DFT results

Ti4Ni4Ge2PtSi (Pm, monoclinic) | GGA-PBE | conventional cell volume 169.4 Å³ | number of atoms in the cell 12
SiSSe (P3m1, trigonal) | PBE+D3(BJ) | conventional cell volume (Z = 1) 57.89 Å³
InAl2GaSe6 (Cm, monoclinic) | PBE+D3(BJ) | cell volume V 474.4 Å³ | number of atoms in the cell 20
Na2LiAg3C6 (R32, rhombohedral) | HSE06 | unit cell volume (hexagonal axes, 36 atoms) 736.7 Å³ | volume per atom 20.47 Å³
Cu7Al3 (C2/m, monoclinic) | EAM (force field) | cell volume (20 atoms) 244.1 Å³ | volume per atom 12.20 Å³
RbNa2P (Pmmn) | r²SCAN | unit cell volume 239.6 Å³ | number of formula units Z 2
LiH2SeI (Pmma, orthorhombic) | r2SCAN+rVV10 | unit-cell volume (Z = 2) 207.4 Å³
Pb2Zn4S5Se (R3m, rhombohedral) | PET-MAD-S 1.6 (machine-learned potential) | cell volume (hexagonal axes, 36 atoms) 877.2 Å³ | volume per atom 24.37 Å³
Ti5C2N3 (Immm) | GFN1-xTB (tight binding) | cell volume 189.2 Å³ | number of formula units Z 2 | volume per atom 9.462 Å³
In3PAs2 (P-3m1, trigonal) | GGA-PBEsol | cell volume V 131.0 Å³ | number of formula units Z 1
Mg3MnRh4 (Im-3m) | r²SCAN | volume of the unit cell (Z = 2) 230.2 Å³
TaNbN (P3m1, trigonal) | PET-OMAD-S (machine-learned potential) | unit-cell volume 39.70 Å³ | number of formula units Z 1
Ba2La4CuPtO10 (Cmmm, orthorhombic) | r2SCAN+U | cell volume (Z = 2) 558.7 Å³
MnGa4 (Pnnm) | r²SCAN (remark: not the ground state; doubtful: it relaxed to a cell whose proportions differ from the given one's by over 8%) | cell volume (10 atoms) 185.7 Å³ | volume per atom 18.57 Å³
RbKPb2I6 (P4/mmm, tetragonal) | GGA-PBEsol | volume of the unit cell 488.0 Å³ | number of formula units Z 1
tungsten pentachloride (WCl5) (C2/m, monoclinic) | r2SCAN+U+rVV10 | unit cell volume (72 atoms) 1832 Å³ | volume per atom 25.45 Å³